Calculated properties

formula	symmetry	functional	result
alpha-mercuric chromate	-	r2SCAN+rVV10	volume of the conventional unit cell (24 atoms) 330.2 Å³
intermetallic Ti₆Co₇Ga₁₆	I4/mmm	r2SCAN	volume of the conventional unit cell (58 atoms) 801.0 Å³; volume per atom 13.81 Å³
GeTa₂O₇	C2	r2SCAN+rVV10	volume of the conventional unit cell (20 atoms) 247.8 Å³
ordered W₀.₇₅Mo₀.₂₅N	Cm	r2SCAN	volume of the conventional unit cell (16 atoms) 163.6 Å³